Calculated properties

| Crystal | Space group | Case | Method | Smallest direct gap between the first and second conduction bands near the band edge (HSE06, no spin-orbit coupling, up to 5 eV) [eV] |
|---|---|---|---|---|
| Br1 Cu1 Te1 | P4122, No. 91 | carriers: electrons | hybrid DFT (HSE06) | 0.00 |